First-principles data

r²SCAN+SOC run on YScGe2 (yttrium scandium germanide) (space group #6) finished: unit cell volume (Z = 1) = 83.92 Å³
DFT (LDA) run on CeNi2Al3 intermetallic (space group #191) finished: unit cell volume = 92.16 Å³, number of formula units Z = 1, volume per atom = 15.36 Å³
r²SCAN+rVV10 run on Ba2Sr3Cl9 (barium strontium chloride) (space group #5) finished: volume of the unit cell (28 atoms) = 878.1 Å³
DFT-r2SCAN run on Cd3Be2O5 (space group Pm) finished: cell volume V (Z = 8) = 858.4 Å³
DFT-r2SCAN run on W17InAs2 (tungsten indium arsenide) (space group #119) finished: unit cell volume = 677.6 Å³, number of formula units Z = 2, volume per atom = 16.94 Å³
SevenNet-l3i5+D3(BJ) (machine-learned potential) run on Bi3O4S8Sc5 (space group #44) finished: unit cell volume = 747.0 Å³, number of formula units Z = 2
r²SCAN+U run on CoFeF6 (space group P6/m) finished: volume of the conventional unit cell (24 atoms) = 366.5 Å³
DFT-r2SCAN run on Ge2Sc2Te5 (space group #8) finished: conventional cell volume = 528.6 Å³, number of formula units Z = 2
DFT (LDA) run on Br3Cs2HgI (space group #71) finished: unit cell volume (Z = 2) = 555.0 Å³, volume per atom = 39.65 Å³
DFT-PBEsol run on Pt4Te3S (space group I-42m) finished: unit-cell volume = 383.3 Å³, number of formula units Z = 2, volume per atom = 23.95 Å³
PET-OMat-S (machine-learned potential) run on Mn2HfZr2S8 (manganese hafnium zirconium sulfide) (space group #12) finished: unit cell volume = 563.7 Å³, number of formula units Z = 2
PET-OMat-S (machine-learned potential) run on B2 VRu (space group Pm-3m) finished: unit cell volume = 27.16 Å³, number of atoms in the cell = 2
r²SCAN+D4 run on antimony telluride (Sb2Te3) (space group #12) finished: cell volume = 676.0 Å³, number of atoms in the cell = 20
rev-vdW-DF2 run on bismuth silicon oxide (Bi12SiO20) (space group #197) finished: cell volume V = 1044 Å³, number of formula units Z = 2, volume per atom = 15.82 Å³
DFT-r2SCAN run on disodium cyanamide (Na2CN2) (space group #12) finished: cell volume = 127.7 Å³, number of atoms in the cell = 10
DFT-r2SCAN run on chalcopyrite ZnSnAs2 (space group I-42d) finished: unit cell volume (16 atoms) = 404.5 Å³